DFT results

[r2SCAN, harmonic, at constant volume] Nb3Si in I-4: harmonic heat capacity at 298 K by r2SCAN = 90.4 J/(mol K)
[r2SCAN+U+rVV10] α-VTeO4 in P21/c: vibrational entropy (50 K) = 9.6 J/(mol K), vibrational entropy (100 K) = 31.2 J/(mol K), vibrational entropy (200 K) = 77.4 J/(mol K), vibrational entropy (298 K) = 117.0 J/(mol K), vibrational entropy (600 K) = 204.6 J/(mol K), vibrational entropy (1000 K) = 276.6 J/(mol K)
[r2SCAN] La5In4Sn in P4/mmm: energy above hull = 63 meV/atom, cohesive energy = 3.92 eV/atom, states at Fermi level = 0.68 per eV per atom, unenhanced Sommerfeld coefficient = 16.1 mJ/(mol K²), density = 6.82 g/cm³, formation energy with spin-orbit coupling = -0.669 eV/atom
[PET-OMAD-S (machine-learned potential)] CdAs2 in I4122, at 1.5 GPa: lowest optical phonon at the zone centre (negative if imaginary) = 42.70 cm⁻¹, mean linear thermal expansion coefficient at 300 K = 7.563 10⁻⁶/K, mean Grüneisen parameter at 300 K = 0.641, heat capacity at constant pressure at 300 K = 71.64 J/(mol K), entropy at 298.15 K = 120.93 J/(mol K)
[PBEsol+DMFT at 600 K with a fixed double counting] Ti10Mn7C2 in I4/mmm, double counting: fixed, bands: pbesol, kelvin: 600: magnetic ions' share of the states at the poorer edge of the gap by DMFT, taken as 0 if there is no gap or a wide band sets it = 0.00 %, electronic heat capacity coefficient by DMFT = 78 mJ/(mol K²)
[PET-MAD, harmonic, at constant volume, on a structure that the potential relaxed and DFT didn't] Rh2ZrS5 in Cmcm: harmonic heat capacity at 298 K by a learned potential = 178.4 J/(mol K)
[r2SCAN] CeB2C in R-3m: energy above hull = 0.0 meV/atom, cohesive energy = 6.59 eV/atom, states at Fermi level = 0.54 per eV per atom, unenhanced Sommerfeld coefficient = 5.04 mJ/(mol K²), density = 6.06 g/cm³
[r2SCAN+rVV10] amorphous Zr77Ge5Te18 oxide (remark: a learned potential made the glass): vibrational entropy at 300 K = 2.37 k_B per atom, zero-point energy = 67.6 meV/atom
[r2SCAN+rVV10] Y5PtTe4 in I4/mmm: energy above hull = 85 meV/atom, cohesive energy = 5.27 eV/atom, states at Fermi level = 0.45 per eV per atom, unenhanced Sommerfeld coefficient = 10.6 mJ/(mol K²), density = 6.82 g/cm³, formation energy with spin-orbit coupling = -1.476 eV/atom
[PBEsol+DMFT] VWCN in R-3m: electronic heat capacity coefficient γ = 6.016 mJ/(mol K²)
[r2SCAN+rVV10] Sr3Ca2LaTe6 in C2/m: energy above hull = 28 meV/atom, cohesive energy = 4.40 eV/atom, states at Fermi level = 0.23 per eV per atom, unenhanced Sommerfeld coefficient = 6.6 mJ/(mol K²), density = 4.99 g/cm³, formation energy with spin-orbit coupling = -1.933 eV/atom
[r2SCAN] TiMoP2 in Imm2: energy above hull = 31 meV/atom, cohesive energy = 5.25 eV/atom, states at Fermi level = 0.12 per eV per atom, unenhanced Sommerfeld coefficient = 1.08 mJ/(mol K²), density = 5.80 g/cm³